Simulation summary

Be2ScSi2Ti (space group P-3m1, #164)
functional: DFT (r2SCAN)
unit cell volume: 82.62 Å³
number of atoms in the cell: 6